Computed values

According to DFT (r2SCAN), NbTi6Hf in Amm2 has a per-atom electron population of the occupied Hf(5d) states of 3.3, a barycentre of the filled part of the Hf 5d band referenced to the Fermi energy of -1.55 eV, a per-atom electron population of the occupied Ti(3d) states of 2.9, a barycentre of the filled part of the Ti 3d band referenced to the Fermi energy of -1.25 eV, a per-atom electron population of the occupied Nb(4d) states of 4.6 and a barycentre of the filled part of the Nb 4d band referenced to the Fermi energy of -1.60 eV.